DFT results

barium iron hydride (Ba2FeH6) (Fm-3m, cubic) | HSE | cell volume V: 477.2 Å³ | number of atoms in the cell: 36
hafnium oxydifluoride (R-3m, rhombohedral) | r²SCAN | cell volume V (hexagonal axes, 144 atoms): 2282 Å³
zinc manganese selenide (ZnMn2Se4) (Fd-3m, cubic) | MACE-MPA-0 (machine-learned potential) | cell volume V: 1220 Å³ | number of formula units Z: 8
intermetallic Ni2CoAl5 (Imm2, orthorhombic) | r²SCAN | cell volume V: 201.7 Å³ | number of formula units Z: 2 | volume per atom: 12.61 Å³